Within PBEsol, CoPt5 in P-62m is found to have a compression modulus of 269 GPa.

Within r2SCAN, YIr6Ge4 in P-6m2 is found to have a compression modulus of 234 GPa.

Within r2SCAN, Sr2NiIr2 in Immm is found to have a compression modulus of 94 GPa.

Within MACE-MPA-0 (machine-learned potential), Hf2Ta2WRu in P4/mmm (1 + 1 superlattice) is found to have a compression modulus of 198 GPa.